At the DFT (LDA) level, Co2Pd (P-3m1) shows a volume of the conventional unit cell of 34.96 Å³ and a number of atoms in the cell of 3. According to r2SCAN+rVV10, CaLaGa3S7 (P2_1) has a cell volume V (Z = 2) of 566.2 Å³ and a volume per atom of 23.59 Å³. According to DFT-r2SCAN, Ca2LaSnO (P4/mmm) has a unit cell volume (Z = 1) of 118.9 Å³. According to DFT-PBEsol, NbWC2 (P-6m2) has a unit-cell volume (Z = 1) of 49.42 Å³ and a volume per atom of 12.35 Å³. At the SevenNet-0 (machine-learned potential) level, BaSrHfS4 (Cmcm) shows a unit cell volume of 758.0 Å³ and a number of atoms in the cell of 28. According to PET-OMAD-S (machine-learned potential), Li2PdH6 (Fm-3m) has a unit cell volume (Z = 4) of 285.7 Å³. According to r2SCAN+U, KNi3(PO4)(P2O7) (P2_1/c) has a cell volume of 808.6 Å³, a number of atoms in the cell of 72 and a volume per atom of 11.23 Å³. According to PET-MAD-S 1.6 (machine-learned potential), anti-CdI2-type dititanium oxide (P-3m1) has a volume of the unit cell (Z = 1) of 36.44 Å³.